S8Ta4W [#194] / r2SCAN meta-GGA / W-site μ_spin magnitude (incl. SOC) 1.11 μ_B
FeSiTa4 [#124] / r2SCAN meta-GGA / Fe-site μ_spin magnitude (incl. SOC) 1.56 μ_B
K4MgNp3O12 [#229] / r²SCAN+U / Np-site μ_spin magnitude (incl. SOC) 0.94 μ_B
Tl2PuI4Br2 [C2/m] / r²SCAN+rVV10 / Pu-site μ_spin magnitude (incl. SOC) 3.91 μ_B / total spin mag. moment incl. SO coupling 3.90 μB per formula unit
AgPd3Pt2 [#123] / r2SCAN meta-GGA / Pd-site μ_spin magnitude (incl. SOC) 0.09 μ_B / Pt-site μ_spin magnitude (incl. SOC) 0.13 μ_B / total spin mag. moment incl. SO coupling 0.53 μB per formula unit
Na4NpS8Sc3 [#166] / r2SCAN meta-GGA / Np-site μ_spin magnitude (incl. SOC) 3.30 μ_B
AmSbO4 [P21/c] / r2SCAN meta-GGA / Am-site μ_spin magnitude (incl. SOC) 5.22 μ_B
GdI6Sb [#5] / r²SCAN+rVV10 / Gd-site μ_spin magnitude (incl. SOC) 6.98 μ_B / total spin mag. moment incl. SO coupling 6.97 μB per formula unit
BiFe2Y5 [#140] / r2SCAN meta-GGA / Fe-site μ_spin magnitude (incl. SOC) 2.63 μ_B
MnPd5Au6 [Cmmm] / r2SCAN meta-GGA / Mn-site μ_spin magnitude (incl. SOC) 4.32 μ_B / total spin mag. moment incl. SO coupling 4.90 μB per formula unit
AuCrS4 [#10] / r2SCAN meta-GGA / Cr-site μ_spin magnitude (incl. SOC) 2.73 μ_B
Rb3CuHg2Cl9 [P-3m1] / r²SCAN+rVV10 / Cu-site μ_spin magnitude (incl. SOC) 0.47 μ_B
Cl4F2In2Np [#12] / r²SCAN+rVV10 / Np-site μ_spin magnitude (incl. SOC) 2.41 μ_B / total spin mag. moment incl. SO coupling 2.87 μB per formula unit
B19 PtV / r2SCAN meta-GGA / V-site μ_spin magnitude (incl. SOC) 1.37 μ_B
CePt2In2 [P21/m] / r2SCAN meta-GGA / Ce-site μ_spin magnitude (incl. SOC) 0.87 μ_B
IrPd12Pt3 [P4/mmm] / r2SCAN meta-GGA / Ir-site μ_spin magnitude (incl. SOC) 0.17 μ_B / Pd-site μ_spin magnitude (incl. SOC) 0.12 μ_B / Pt-site μ_spin magnitude (incl. SOC) 0.13 μ_B / total spin mag. moment incl. SO coupling 1.87 μB per formula unit